DFT results

r2SCAN+U gives CaNiO3 (R-3c, #167) a wavelength of the dip in reflectivity of 630 nm and a reflectivity at the bottom of the spectral dip of 35 %.